DFT results

Compound	Symmetry	System	Method	Largest spin moment on one atom [μB]
trippkeite copper(II) metaarsenite	-	biaxially strained by +1.5% in the (110) plane	LDA	0.000
tetragonal PdPt2Co	P4/mmm, #123	up-up-down-down spin configuration	WC	1.922